DFT results

formula & symmetry & functional & result \\
\hline
La$_{2}$Ni$_{4}$ZnSi$_{3}$ & No. 115 & DFT (r2SCAN) & cell volume V 162.8 Å³; number of atoms in the cell 10 \\
MgZnSn & F-43m & PET-OMAD-S (machine-learned potential) & conventional cell volume (Z = 4) 255.1 Å³ \\
RbCaSbBr$_{6}$ & No. 149 & PBEsol0 & cell volume (Z = 1) 345.7 Å³ \\
Li$_{4}$MgZnSiGeO$_{8}$ & No. 6 & SevenNet-0 (machine-learned potential) & volume of the conventional unit cell 174.1 Å³; number of formula units Z 1 \\